Sc6CoNi3Zn2 (I4mm), +1.6% biaxial strain in the (001) plane by PBEsol => lowest optical-branch frequency at the BZ center (negative for an imaginary mode) 71.60 cm^-1